Computed values

1. SrAs2O6 (P63/mcm), holes: HSE06+SOC Seebeck coefficient at 300 K (doping 1e+18 per cm³) 786 μV/K, Seebeck coefficient at 300 K (doping 1e+19 per cm³) 588 μV/K, Seebeck coefficient at 300 K (doping 1e+20 per cm³) 392 μV/K, Seebeck coefficient at 300 K (doping 1e+21 per cm³) 206 μV/K
2. NbCs2SeBr5 (I4mm): r2SCAN+rVV10 band centre from the valence band top (filled shells, Br 4p) -1.82 eV
3. BaFe3Ge2 (P63/mmc): r2SCAN reflectance (450 nm) 41 %, reflectance (550 nm) 46 %, reflectance (633 nm) 51 %, reflectance (650 nm) 51 %
4. Mg2Sr2SiGe (P4mm), ε_[110] = -1.5%, uniaxial: SCAN volume 25.6 Å³ per atom